Simulation summary

When monoclinic RbCoAlCl6 in C2, no. 5 is calculated with HSE, the highest Co on-site moment magnitude within atom-centered spheres is 2.68 Bohr magnetons.

When clinoferrosilite (ferrous metasilicate) is calculated with HSE, the highest Fe on-site moment magnitude within atom-centered spheres is 3.49 Bohr magnetons.

We ran HSE on tetragonal K2RhBr2Cl4 in I4/mmm, no. 139 and found that its highest Rh on-site moment magnitude within atom-centered spheres is 0.66 Bohr magnetons.

We ran HSE on Rb4Cu3Br10 in I4/mmm and found that its highest Cu on-site moment magnitude within atom-centered spheres is 0.38 Bohr magnetons and its highest Br on-site moment magnitude within atom-centered spheres is 0.11 Bohr magnetons.

We ran HSE on monoclinic Cu3Zn3(AsO4)4 in P2_1/c, no. 14 and found that its highest Cu on-site moment magnitude within atom-centered spheres is 0.77 Bohr magnetons.

When monoclinic NaVMo2O8 in C2/m, no. 12 is calculated with HSE, the highest V on-site moment magnitude within atom-centered spheres is 1.52 Bohr magnetons.

When orthorhombic Ba2CaCu4O8 in Cmmm, no. 65 is calculated with HSE, the highest Cu on-site moment magnitude within atom-centered spheres is 0.56 Bohr magnetons.

When trigonal RbFe(SO4)2 in P-3, no. 147 is calculated with HSE, the highest Fe on-site moment magnitude within atom-centered spheres is 4.12 Bohr magnetons.

When monoclinic Ba2Ti6O13 in C2/m, no. 12 is calculated with HSE, the highest Ti on-site moment magnitude within atom-centered spheres is 0.50 Bohr magnetons.

We ran HSE on Ta3V(PO4)6 in P1 and found that its highest V on-site moment magnitude within atom-centered spheres is 1.56 Bohr magnetons.

We ran HSE on Ba3TiIr2O9 in P63/mmc and found that its highest Ir on-site moment magnitude within atom-centered spheres is 0.51 Bohr magnetons.

We ran HSE on monoclinic Ca6Ni5O15 in P2_1, no. 4 and found that its highest Ni on-site moment magnitude within atom-centered spheres is 0.86 Bohr magnetons and its highest O on-site moment magnitude within atom-centered spheres is 0.14 Bohr magnetons.

We ran HSE on SrCo2(AsO4)2 in R-3 and found that its highest Co on-site moment magnitude within atom-centered spheres is 2.63 Bohr magnetons.

We ran HSE on triclinic KCrSn2Br8 in P-1, no. 2 and found that its highest Cr on-site moment magnitude within atom-centered spheres is 2.91 Bohr magnetons.

We ran HSE on orthorhombic KMoF6 in Immm, no. 71 and found that its highest Mo on-site moment magnitude within atom-centered spheres is 0.53 Bohr magnetons.

We ran HSE on monoclinic RbAcVS4 in P2_1/m, no. 11 and found that its highest V on-site moment magnitude within atom-centered spheres is 0.88 Bohr magnetons.